DFT results

We ran DFT (r2SCAN) on CoVO4 [Cmcm] (element: O) and found that its energy to create one oxygen vacancy on a crystal facet is -2.01 eV. We ran r2SCAN+U on AlVO4 [P-1] and found that its energy to create one oxygen vacancy on a crystal facet is 4.66 eV.